Sb₄P₃O₁₆S (space group Cm) by vdW-DF-cx → cell volume V (Z = 2) 689.3 Å³
Cd₃Cs₂Te₄ (space group Ibam) by r2SCAN+rVV10 → cell volume V (Z = 4) 1365 Å³
SnIr₂ (space group Pnma) by DFT-PBEsol → cell volume V 190.3 Å³, number of formula units Z 4
AlBiO4 (space group Cmmm) by DFT-HSE06 → cell volume V (Z = 2) 132.6 Å³